Simulation summary

According to PBEsol+DMFT, CrPt (space group Pmma) (remark: not the ground state) has an electronic heat capacity coefficient of 7.686 mJ/(mol K²).

At the PBEsol+DMFT level, L12 Co$_3$Ti shows an electronic heat capacity coefficient of 22.828 mJ/(mol K²).

At the DFT (r2SCAN) level, rhombohedral Pt$_2$LaBa (space group #166) shows a hull distance of 63 meV atom⁻¹, an E$_{coh}$ of 5.35 eV atom⁻¹, a Fermi-level density of states of 0.52 per eV per atom, a bare linear specific-heat coefficient γ$_b$ of 4.84 mJ/(mol K²), a volumetric mass density of 9.34 g/cm³ and a formation energy E$_f$ calculated with spin–orbit coupling (SOC) of -0.940 eV atom⁻¹.

At the r²SCAN+rVV10 level, InTe2 (space group C2/m) shows a hull distance of 81 meV atom⁻¹, an E$_{coh}$ of 2.83 eV atom⁻¹, a Fermi-level density of states of 0.06 per eV per atom, a bare linear specific-heat coefficient γ$_b$ of 0.45 mJ/(mol K²), a volumetric mass density of 6.29 g/cm³ and a formation energy E$_f$ calculated with spin–orbit coupling (SOC) of -0.275 eV atom⁻¹.

According to PBEsol+DMFT, tetragonal Au$_2$Ni$_2$ZrHfSi$_4$ (space group #115) (1 + 1 superlattice) has an electronic heat capacity coefficient of 9.09 mJ/(mol K²).

According to DFT (r2SCAN), monoclinic Np$_2$FrF$_8$ (space group #12) has a hull distance of 2 meV atom⁻¹, a Fermi-level density of states of 0.77 per eV per atom, a bare linear specific-heat coefficient γ$_b$ of 19.9 mJ/(mol K²), a volumetric mass density of 7.57 g/cm³ and a formation energy E$_f$ calculated with spin–orbit coupling (SOC) of -3.896 eV atom⁻¹.

According to DFT (r2SCAN), cubic InZrPd$_2$ (space group #225) has a C$_V$ at 50 K of 47.6 J/(mol K), a C$_V$ at 100 K of 78.8 J/(mol K), a C$_V$ at 200 K of 93.6 J/(mol K), a C$_V$ at 298 K of 96.8 J/(mol K), a C$_V$ at 600 K of 99.2 J/(mol K) and a C$_V$ at 1000 K of 99.6 J/(mol K).

At the DFT (r2SCAN) level, cubic GaPtPdTi (space group #216) shows a hull distance of 53 meV atom⁻¹, an E$_{coh}$ of 5.11 eV atom⁻¹, a Fermi-level density of states of 0.73 per eV per atom, a bare linear specific-heat coefficient γ$_b$ of 6.84 mJ/(mol K²), a volumetric mass density of 11.55 g/cm³ and a formation energy E$_f$ calculated with spin–orbit coupling (SOC) of -0.772 eV atom⁻¹.

According to DFT (r2SCAN), FeSi (space group Pm-3m) has an entropy of lattice vibrations at 50 K of 0.6 J/(mol K), an entropy of lattice vibrations at 100 K of 5.0 J/(mol K), an entropy of lattice vibrations at 200 K of 21.2 J/(mol K), an entropy of lattice vibrations at 298 K of 36.2 J/(mol K), an entropy of lattice vibrations at 600 K of 67.6 J/(mol K) and an entropy of lattice vibrations at 1000 K of 92.2 J/(mol K). Measurements on FeSi (P213) find a standard entropy of 11 cal/(mol K) (298 K).

According to DFT (r2SCAN), orthorhombic CoLuSi (space group #62) has a hull distance of 0.0 meV atom⁻¹, an E$_{coh}$ of 5.29 eV atom⁻¹, a Fermi-level density of states of 0.58 per eV per atom, a bare linear specific-heat coefficient γ$_b$ of 4.08 mJ/(mol K²) and a volumetric mass density of 9.24 g/cm³.

At the DFT (r2SCAN) level, monoclinic Pd$_3$NiZrHf$_2$As$_4$ (space group #6) shows a hull distance of 25 meV atom⁻¹, an E$_{coh}$ of 5.10 eV atom⁻¹, a Fermi-level density of states of 0.10 per eV per atom, a bare linear specific-heat coefficient γ$_b$ of 2.5 mJ/(mol K²), a volumetric mass density of 9.74 g/cm³ and a formation energy E$_f$ calculated with spin–orbit coupling (SOC) of -0.841 eV atom⁻¹.

At the DFT (r2SCAN) level, ZrTiMoIr (space group F-43m) shows a hull distance of 59 meV atom⁻¹, an E$_{coh}$ of 6.36 eV atom⁻¹, a Fermi-level density of states of 0.92 per eV per atom, a bare linear specific-heat coefficient γ$_b$ of 8.68 mJ/(mol K²), a volumetric mass density of 10.77 g/cm³ and a formation energy E$_f$ calculated with spin–orbit coupling (SOC) of -0.578 eV atom⁻¹.

At the PET-OMat, harmonic, on a structure that the potential relaxed and DFT didn't level, rhombohedral Hf$_2$NiGeTe$_5$ (space group #166) shows a first phononic band gap edge ratio from a machine-learned interatomic potential (upper/lower, 1 when there is no gap) of 1.11, a ZPE (MLIP) of 20.7 meV atom⁻¹ and a MLIP vibrational entropy S$_{vib}$ at 298 K of 394.2 J/(mol K).

At the r²SCAN+rVV10 level, orthorhombic P$_2$S$_3$ (space group #31) shows an entropy of lattice vibrations at 50 K of 15.5 J/(mol K), an entropy of lattice vibrations at 100 K of 42.0 J/(mol K), an entropy of lattice vibrations at 200 K of 92.0 J/(mol K), an entropy of lattice vibrations at 298 K of 131.0 J/(mol K), an entropy of lattice vibrations at 600 K of 210.5 J/(mol K) and an entropy of lattice vibrations at 1000 K of 272.5 J/(mol K).

At the PBEsol+DMFT level, 1T-VS$_2$ (at 6 GPa) shows an electronic heat capacity coefficient of 6.348 mJ/(mol K²).

At the r²SCAN, harmonic level, cubic Ta$_4$Ba$_3$O$_{12}$ (space group #229) shows an upper bound over lower bound of the lowest forbidden phonon frequency range (DFT-r2SCAN, 1 if there is none) of 1, a phonon zero-point energy computed with the r2SCAN functional of 59.5 meV atom⁻¹ and an entropy of lattice vibrations at 298 K at the r2SCAN level of 407 J/(mol K).